Simulation summary

We ran r2SCAN on the (101) surface of K3LiSi4 (space group Pnma) (ending in 2 K over K) and found that its surface energy per unit area is 0.34 J m-2.

When a monoclinic AlNbO$_{4}$(001) slab is calculated with r2SCAN, the surface energy per unit area is 0.89 J m-2.

We ran r2SCAN on a hexagonal Ca$_{6}$GaN$_{5}$(10$\bar{1}$2) slab (space group P6$_{3}$/mcm) (terminated by Ca over N, Ca and CaN) and found that its surface energy per unit area is 0.83 J m-2.

When the (001) surface of Cd6Si2As5Cl5 (space group C2) is calculated with r2SCAN, the surface energy per unit area is 0.24 J m-2.

We ran r2SCAN on an orthorhombic MgSnN$_{2}$(100) slab (space group Pna2$_{1}$) (14.8 Å thick film) and found that its surface energy per unit area is 1.78 J m-2.

When a tetragonal ZrTi$_{3}$Ge$_{2}$(100) slab (space group I4mm) (3.7 Å thick film) is calculated with HSE06 (remark: doubtful: it includes the strain energy of another functional's geometry), the surface energy per unit area is 2.09 J m-2.

We ran MS-PBEl on a tetragonal Hf$_{3}$Cu(110) slab (space group P4/mmm) (6.6 Å thick film) (remark: doubtful: it includes the strain energy of another functional's geometry) and found that its surface energy per unit area is 1.85 J m-2.

We ran r2SCAN on an orthorhombic InSb(P$_{2}$O$_{7}$)$_{2}$(100) slab (space group Pna2$_{1}$) (terminated by O over O, a half layer of O and O) and found that its surface energy per unit area is 0.91 J m-2.

We ran r2SCAN on a tetragonal PdS(101) slab (terminated by Pd over 2 S) and found that its surface energy per unit area is 0.94 J m-2.

When a rhombohedral BaSiF$_{6}$(10$\bar{1}$0) slab (space group R$\bar{3}$m) (terminated by F (out of 3 F) over 2 F (out of 3 F) and BaSi) is calculated with r2SCAN, the surface energy per unit area is 0.40 J m-2.

When a tetragonal HfVGe(112) slab (space group I4/mmm) is calculated with r2SCAN, the surface energy per unit area is 1.98 J m-2.

We ran r2SCAN on a triclinic Sc$_{17}$TaMo$_{2}$TcO$_{36}$(001) slab (space group P1) (remark: may be polar) and found that its surface energy per unit area is 1.01 J m-2.

We ran r2SCAN on the (110) surface of Zr3Si (space group P42/n) and found that its surface energy per unit area is 1.83 J m-2.

When a monoclinic TlHfS$_{2}$Cl(100) slab (space group P2$_{1}$/m) (16.0 Å thick film) is calculated with r2SCAN, the surface energy per unit area is 0.17 J m-2.

We ran r2SCAN on a monoclinic Ag$_{3}$BiSe$_{4}$(20$\bar{1}$) slab (space group C2/m) and found that its surface energy per unit area is 0.40 J m-2.

We ran r2SCAN on a β-ZrSi(010) slab (terminated by Zr over Si) and found that its surface energy per unit area is 2.13 J m-2.